First-principles data

[r2SCAN with HSE06 band edges] AlAsO₄ (aluminum arsenate) (space group P3₁21), Mo replacing As: transition level ε(0/1+) measured from the VBM = 4.33 eV, transition level ε(0/1+) measured down from the CBM = 1.95 eV
[DD-RSH-CAM] YVO₄ (yttrium orthovanadate) (space group I4₁/amd), Mo replacing vanadium (remark: further charges may be stable): transition level ε(0/1+) measured from the VBM = 4.64 eV, transition level ε(0/1+) measured down from the CBM = 1.67 eV
[DD-RSH-CAM] Ag2 Ba1 Mg1 O8 V2 (space group P-3), Si replacing vanadium: transition level ε(1−/0) measured from the VBM = 1.58 eV, transition level ε(1−/0) measured down from the CBM = 4.22 eV
[DFT-HSE06] ordered Sn₀.₅Ge₀.₅O₂ (space group I4₁md), Sb replacing Sn: transition level ε(0/1+) measured from the VBM = 3.04 eV, transition level ε(0/1+) measured down from the CBM = 0.01 eV
[r2SCAN+rVV10 with HSE06 band edges] KCuS (space group Pnma), interstitial S (remark: further charges may be stable): transition level ε(1−/0) measured from the VBM = 1.46 eV, transition level ε(1−/0) measured down from the CBM = 1.49 eV, transition level ε(2−/1−) measured from the VBM = 2.51 eV, transition level ε(2−/1−) measured down from the CBM = 0.44 eV
[DFT-HSE06] Si₂ON₂ (disilicon dinitride oxide) (space group Cmc2₁), vacancy on the N sublattice (remark: further charges may be stable): transition level ε(0/1+) measured from the VBM = 2.95 eV, transition level ε(0/1+) measured down from the CBM = 3.63 eV, transition level ε(1−/0) measured from the VBM = 3.60 eV, transition level ε(1−/0) measured down from the CBM = 2.98 eV, transition level ε(2−/1−) measured from the VBM = 6.13 eV, transition level ε(2−/1−) measured down from the CBM = 0.46 eV
[r2SCAN with HSE06 band edges] As4 Be1 Ge2 Zn1 (space group I-4), vacancy on the Be sublattice: transition level ε(1−/0) measured from the VBM = 0.03 eV, transition level ε(1−/0) measured down from the CBM = 1.28 eV, transition level ε(2−/1−) measured from the VBM = 0.10 eV, transition level ε(2−/1−) measured down from the CBM = 1.20 eV
[r2SCAN+rVV10 with HSE06 band edges] RbDyS2 (space group R-3m), Fe on Dy's site (remark: 4f levels left out): transition level ε(1+/2+) measured from the VBM = 0.15 eV, transition level ε(1+/2+) measured down from the CBM = 3.04 eV, transition level ε(0/1+) measured from the VBM = 0.37 eV, transition level ε(0/1+) measured down from the CBM = 2.82 eV, transition level ε(1−/0) measured from the VBM = 1.84 eV, transition level ε(1−/0) measured down from the CBM = 1.36 eV
[DFT-HSE06] ilmenite-type ZnSnO3 (space group R-3), F on O's site: transition level ε(0/1+) measured from the VBM = 3.34 eV, transition level ε(0/1+) measured down from the CBM = 0.02 eV
[DFT-HSE06] K1 Rb1 S1 (space group Pnma), Ba replacing K: transition level ε(0/1+) measured from the VBM = 3.33 eV, transition level ε(0/1+) measured down from the CBM = 0.07 eV
[r2SCAN with HSE06 band edges] BaCu2Se2 (space group Pnma), K on Ba's site: transition level ε(1−/0) measured from the VBM = 0.03 eV, transition level ε(1−/0) measured down from the CBM = 1.66 eV
[r2SCAN with HSE06 band edges] ErPO₄ (erbium phosphate) (space group I4₁/amd), Er interstitial (remark: 4f levels left out): transition level ε(1+/3+) measured from the VBM = 4.06 eV, transition level ε(1+/3+) measured down from the CBM = 4.03 eV, transition level ε(1−/1+) measured from the VBM = 5.33 eV, transition level ε(1−/1+) measured down from the CBM = 2.75 eV, transition level ε(3−/1−) measured from the VBM = 6.62 eV, transition level ε(3−/1−) measured down from the CBM = 1.47 eV
[r2SCAN with HSE06 band edges] Cu3PSe2S2 (space group Pmn21), As on S's site: transition level ε(1−/0) measured from the VBM = 0.15 eV, transition level ε(1−/0) measured down from the CBM = 1.42 eV
[DFT-HSE06] Ba3MgNb2O9 (space group P-3m1), Ba vacancy, site 2d at 1/3 2/3 0.33: transition level ε(1+/2+) measured from the VBM = 0.59 eV, transition level ε(1+/2+) measured down from the CBM = 3.68 eV
[DFT-HSE06] Al11O15N (space group P1), N vacancy (remark: further charges may be stable): transition level ε(1+/3+) measured from the VBM = 1.65 eV, transition level ε(1+/3+) measured down from the CBM = 4.30 eV, transition level ε(0/1+) measured from the VBM = 5.27 eV, transition level ε(0/1+) measured down from the CBM = 0.69 eV, transition level ε(1−/0) measured from the VBM = 5.68 eV, transition level ε(1−/0) measured down from the CBM = 0.28 eV
[DD-RSH-CAM] luzonite-type In₀.₇₅Ga₀.₂₅As (space group P-43m), Mg replacing Ga: transition level ε(1−/0) measured from the VBM = 0.03 eV, transition level ε(1−/0) measured down from the CBM = 0.64 eV
[DFT-HSE06] hexagonal gallium nitride, complex formed by F at an interstitial site and Li replacing Ga (remark: Li_Ga–F_i(+1) can rearrange into a lower defect; Li_Ga–F_i(0) can rearrange into a lower defect; Li_Ga–F_i can rearrange into a lower defect): transition level ε(0/1+) measured from the VBM = 0.38 eV, transition level ε(0/1+) measured down from the CBM = 2.81 eV
[DD-RSH-CAM] monoclinic rubidium tantalate, vacancy on the O sublattice, Wyckoff site 4i, x = 0.12, y = 0, z = 0.45: transition level ε(1+/2+) measured from the VBM = 5.15 eV, transition level ε(1+/2+) measured down from the CBM = 1.84 eV, transition level ε(0/1+) measured from the VBM = 5.49 eV, transition level ε(0/1+) measured down from the CBM = 1.51 eV
[r2SCAN with HSE06 band edges] Nb9 O25 P1 (space group I-4), N replacing O, at (x, y, z) = (0.05, 0.12, -0.0), Wyckoff 8g (remark: By its imaginary polar vibration the perfect crystal would distort at 0 K, and these numbers are for the undistorted form): transition level ε(2+/3+) measured from the VBM = 1.71 eV, transition level ε(2+/3+) measured down from the CBM = 1.98 eV
[DFT-HSE06] Hg1 Mg2 S4 Zn1 (space group I-42m), Sm replacing Hg (remark: 4f levels left out): transition level ε(0/1+) measured from the VBM = 2.75 eV, transition level ε(0/1+) measured down from the CBM = 0.04 eV
[DFT-r2SCAN] amorphous Ti₀.₃₃₃₃O₀.₆₆₆₇, Cr replacing Ti, mean value for the sites sampled (remark: the same calculation in HSE06 failed its lab check; a learned potential made the glass): transition level ε(1+/2+) measured from the VBM = 0.95 eV, transition level ε(0/1+) measured from the VBM = 1.31 eV, transition level ε(1−/0) measured from the VBM = 1.64 eV, transition level ε(2−/1−) measured from the VBM = 2.91 eV, transition level ε(0/2+) measured from the VBM = 1.13 eV, transition level ε(1−/1+) measured from the VBM = 1.48 eV
[DFT-HSE06] monoclinic hafnium oxide, complex formed by Mg replacing Hf and In replacing Hf (remark: the host may rearrange around In_Hf–Mg_Hf(+1); the host may rearrange around In_Hf–Mg_Hf(0)): transition level ε(0/1+) measured from the VBM = 0.44 eV, transition level ε(0/1+) measured down from the CBM = 5.25 eV
[DD-RSH-CAM] Ag2 In2 Se3 Te1 (space group C2), vacancy on the Te sublattice (remark: further charges may be stable): transition level ε(0/2+) measured from the VBM = 0.40 eV, transition level ε(0/2+) measured down from the CBM = 0.86 eV
[DD-RSH-CAM] minrecordite (CaZn(CO₃)₂), vacancy on the O sublattice: transition level ε(2−/1−) measured from the VBM = 8.22 eV, transition level ε(2−/1−) measured down from the CBM = 0.75 eV
[r2SCAN with HSE06 band edges] MgSb2O4 (space group P42/mbc), interstitial Mg (remark: further charges may be stable): transition level ε(1+/2+) measured from the VBM = 1.95 eV, transition level ε(1+/2+) measured down from the CBM = 1.47 eV
[r2SCAN+rVV10 with HSE06 band edges] Ag1 Ga1 Mg1 Se3 (space group Cm), vacancy on the Ga sublattice (remark: further charges may be stable): transition level ε(1−/1+) measured from the VBM = 0.24 eV, transition level ε(1−/1+) measured down from the CBM = 1.06 eV
[r2SCAN with HSE06 band edges] Mg2 O8 Pt3 (space group C2/m), Al replacing Mg: transition level ε(0/1+) measured from the VBM = 1.90 eV, transition level ε(0/1+) measured down from the CBM = 1.14 eV, transition level ε(1−/0) measured from the VBM = 2.34 eV, transition level ε(1−/0) measured down from the CBM = 0.70 eV
[DFT-HSE06] defect chalcopyrite zinc gallium telluride (space group I-4), Te interstitial: transition level ε(0/2+) measured from the VBM = 0.30 eV, transition level ε(0/2+) measured down from the CBM = 1.50 eV, transition level ε(1−/0) measured from the VBM = 1.68 eV, transition level ε(1−/0) measured down from the CBM = 0.12 eV
[DFT-HSE06] Ge1 K2 Se3 (space group P-1), Se-on-Ge antisite defect (remark: further charges may be stable): transition level ε(0/2+) measured from the VBM = 0.31 eV, transition level ε(0/2+) measured down from the CBM = 2.36 eV, transition level ε(1−/0) measured from the VBM = 1.88 eV, transition level ε(1−/0) measured down from the CBM = 0.79 eV, transition level ε(2−/1−) measured from the VBM = 2.08 eV, transition level ε(2−/1−) measured down from the CBM = 0.59 eV
[r2SCAN with HSE06 band edges] wurtsalt ZnZrN₂ (space group P3m1), vacancy on the N sublattice, 1c position, (x, y, z) = (2/3, 1/3, 0.19) (remark: further charges may be stable): transition level ε(2+/3+) measured from the VBM = 0.75 eV, transition level ε(2+/3+) measured down from the CBM = 2.46 eV, transition level ε(1+/2+) measured from the VBM = 0.87 eV, transition level ε(1+/2+) measured down from the CBM = 2.34 eV, transition level ε(0/1+) measured from the VBM = 2.48 eV, transition level ε(0/1+) measured down from the CBM = 0.72 eV
[DFT-r2SCAN] alpha-quartz SiO2 (space group P3221), interstitial H next to interstitial O (remark: H_i–O_i(-3) may not be converged; at or just beyond a band edge in HSE06): transition level ε(3−/1−) measured from the VBM = 6.89 eV
[r2SCAN with HSE06 band edges] Ca₂Ge (dicalcium germanide) (space group Fm-3m), La replacing Ca: transition level ε(0/1+) measured from the VBM = 1.01 eV, transition level ε(0/1+) measured down from the CBM = 0.02 eV